Simulation summary

Within r²SCAN+rVV10, RbLaSiS4 in Pnma is found to have a hull distance of 0.0 meV/atom, an atomisation energy per atom of 4.89 eV per atom and a theoretical density of 3.42 g/cm^3. In the lab, RbLaSiS4 (orthorhombic) shows a density of 3.358 g/cm³ (single crystal, X-ray density).
Within r²SCAN shifted to the HSE06 gap, ZrSrSi2O7 in C2 is found to have a refractive index in the long-wavelength limit of 1.74, an optical permittivity ε_opt of 3.03, a n at 589 nm of 1.76, an optical anisotropy Δn in the long-wavelength limit of 0.043, an optical birefringence at 589 nm of 0.045 and an Abbe number of 55.
Sr2YCu2FeO7 in Ima2 was studied in r²SCAN+U and HSE06, where its C44 equals 69.0 GPa, its C55 equals 51.0 GPa and its C66 equals 53.1 GPa.
PdErAs in Pnma was studied in DFT-r2SCAN, where its electric field gradient (EFG) Vzz at arsenic nuclei equals 11.4 ×10²¹ V/m², its EFG asymmetry parameter η at the As site equals 0.29, its abs(CQ) for As equals 85.5 MHz and its highest zero-field quadrupole resonance frequency of the As nuclei equals 43.4 MHz.
Within DFT-HSE06, ZrYP2(10-10) surface in R-3m (7.7 Å slab) is found to have a D(E) averaged from about 0.2 eV below to about 0.2 eV above EF of 0.518 states/eV per atom.
CoFe3Y2 in R-3m was studied in DFT-r2SCAN, where its electric field gradient (EFG) Vzz at yttrium nuclei equals -1.30 ×10²¹ V/m², its EFG asymmetry parameter η at the Y site equals 0.00, its electric field gradient (EFG) Vzz at iron nuclei equals -5.17 ×10²¹ V/m², its EFG asymmetry parameter η at the Fe site equals 0.30, its electric field gradient (EFG) Vzz at cobalt nuclei equals -3.44 ×10²¹ V/m² and its EFG asymmetry parameter η at the Co site equals 0.00.
Within r²SCAN+rVV10, Ir2BaSb2 in C2/c is found to have a bulk modulus K of 70 GPa.
Lead on the indium site (PbIn) in InLa3O6 in Cmc21 (on 1 of 4 sublattice sites) was studied in vdW-DF-cx (remark: doubtful: it includes the strain energy of another functional's geometry), where its substitution energy E_sub equals 1.92 eV.
Free carriers (electrons) in WInLaO6 in P-31c was studied in HSE06 + SOC, where its thermopower S with 1e+18 carriers/cm³ at 600 K equals -589 μV K⁻¹, its thermopower S with 1e+19 carriers/cm³ at 600 K equals -392 μV K⁻¹, its thermopower S with 1e+20 carriers/cm³ at 600 K equals -207 μV K⁻¹ and its thermopower S with 1e+21 carriers/cm³ at 600 K equals -82 μV K⁻¹.
C5H6OS in P212121 was studied in r²SCAN+rVV10, where its hull distance equals 227 meV/atom, its atomisation energy per atom equals 4.62 eV per atom and its theoretical density equals 1.45 g/cm^3.
Within r²SCAN+rVV10, Au3Sb2F18 in P21/c is found to have a hull distance of 0.0 meV/atom, an atomisation energy per atom of 3.26 eV per atom, a theoretical density of 6.10 g/cm^3 and a formation energy with SOC of -1.832 eV per atom.
Within DFT-r2SCAN, BaTiO3 in C2221 is found to have a NLO coefficient d_powder of 1.01 pm/V, a maximum SHG coefficient d for parallel pump and harmonic polarizations of 1.39 pm/V and a Miller's delta of 0.014 pm/V.
MnLiCs2I6 in P-3m1 was studied in PBEsol+SOC, where its total magnetic moment per atom equals 0.40 μB per atom.
Rb5CuSbAs in R3m was studied in DFT-HSE06, where its frequency of the lowest Γ-point optical mode (negative values denote imaginary frequencies) equals 35.74 cm-1.
C2/m As2Te3(001) with a R-3m KLaS2(10-14) overlayer was studied in r²SCAN+rVV10 with HSE06 band edges, where its valence-band offset (KLaS2 minus As2Te3) equals -1.22 eV and its conduction-band offset (KLaS2 minus As2Te3) equals 1.56 eV.
Bi2InBa in P4/nmm was studied in r²SCAN+rVV10, where its NN In–Bi separation equals 3.08 Å, its dNN(Bi–Bi) equals 3.54 Å and its NN Ba–Bi separation equals 3.59 Å.
Mo4CrNb in Cmmm was studied in DFT-HSE06, where its frequency of the lowest Γ-point optical mode (negative values denote imaginary frequencies) equals 171.7 cm-1.
Within DFT-r2SCAN, Sn2Y2Sr2O in I4/mmm is found to have a bulk modulus K of 54 GPa.
La5Se7 in C2/m was studied in r²SCAN+rVV10, where its La 5d contribution to N(EF) in states per eV per La atom equals 0.29, its La 4f contribution to N(EF) in states per eV per La atom equals 0.050 and its Se 4p contribution to N(EF) in states per eV per Se atom equals 0.017.
V3As in Pm-3n (on the lattice of V3P) was studied in DFT-HSE06 (remark: doubtful: the average over energy may be far from the value at the Fermi level itself, and can even change the other way), where its D(E) averaged from about 0.2 eV below to about 0.2 eV above EF equals 0.244 states/eV per atom.
Fe3GeTe2 in P63/mmc (double counting: fixed, bands: r2scan, kelvin: 600) was studied in r²SCAN+DMFT at 600 K with a fixed double counting, paramagnetic, with an assumed rate for phonons, where its dc resistivity ρ at T = 600 K (DMFT) equals 251 μΩ-cm.
ordered Mg0.5Cd0.5S in Cm was studied in DFT-PBEsol, where its volume equals 23.6 Å³/atom.
C16H12F3N3O3S in P-1 was studied in r²SCAN+rVV10, where its hull distance equals 282 meV/atom, its atomisation energy per atom equals 5.08 eV per atom and its theoretical density equals 1.70 g/cm^3.
Fe3Si2O8 in P21/c was studied in r²SCAN+U, where its modulus of rigidity equals 68 GPa and its modulus of elasticity in tension equals 175 GPa.